Q: What does r2SCAN, for one domain at 0 K give for Gd3AlS6 (gadolinium aluminum sulfide) (No. 36)?
A: The absolute c-axis piezoelectric strain coefficient d33 is 0.9 pC/N.

Task: estimate the r2SCAN+U, for one domain at 0 K result for yttrium orthoferrite (No. 161).
Answer: absolute c-axis piezoelectric strain coefficient d33 21.7 pC/N